Computed values

With DFT (r2SCAN), we obtain for Si 2p in CoSc2Si2 in No. 12 (reference: silicon, in space group 227) a Fermi-referenced EB of 98.19 eV, a core-level shift of -0.60 eV, an initial-state BE shift of -0.29 eV and a final-state contribution to the core-level shift of -0.31 eV.